First-principles data

We ran DFT (r2SCAN) on CaNi2Ga2 (I4/mmm) and found that its permittivity at 633 nm (ε1) is -7.5 and its permittivity at 633 nm (ε2) is 13.

We ran DFT (r2SCAN) on rhombohedral ordered BaPt3As0.5P0.5 (No. 166) and found that its permittivity at 633 nm (ε1) is 1.7 and its permittivity at 633 nm (ε2) is 18.

We ran DFT (r2SCAN) on tetragonal Al2Ag4TiSc (No. 123) and found that its permittivity at 633 nm (ε1) is 4.3 and its permittivity at 633 nm (ε2) is 13.

When orthorhombic CuRhZr (No. 63) is calculated with DFT (r2SCAN), the permittivity at 633 nm (ε1) is -0.97 and the permittivity at 633 nm (ε2) is 21.

We ran r2SCAN+rVV10 on Ba2SrSiO (P4/mmm) and found that its permittivity at 633 nm (ε1) is 5.7 and its permittivity at 633 nm (ε2) is 10.

We ran DFT (r2SCAN) on hexagonal Pd6BaSi4 (No. 187) and found that its permittivity at 633 nm (ε1) is -2.6 and its permittivity at 633 nm (ε2) is 10.

When LuV2Al20 (Fd-3m) is calculated with DFT (r2SCAN), the permittivity at 633 nm (ε1) is -13 and the permittivity at 633 nm (ε2) is 31.

When tetragonal AuPd6La (No. 123) is calculated with DFT (r2SCAN), the permittivity at 633 nm (ε1) is 1.9 and the permittivity at 633 nm (ε2) is 16.

When cubic Bi4AuPt2 (No. 227) is calculated with r2SCAN+rVV10, the permittivity at 633 nm (ε1) is 4.7 and the permittivity at 633 nm (ε2) is 29.

When rhombohedral Sn2Ni2NbMg (No. 160) is calculated with DFT (r2SCAN), the permittivity at 633 nm (ε1) is 11 and the permittivity at 633 nm (ε2) is 18.

We ran DFT (r2SCAN) on tetragonal AlAuPd6 (No. 123) and found that its permittivity at 633 nm (ε1) is -9.5 and its permittivity at 633 nm (ε2) is 18.

When CaGa2Bi (P4/mmm) is calculated with DFT (r2SCAN), the permittivity at 633 nm (ε1) is -20 and the permittivity at 633 nm (ε2) is 23.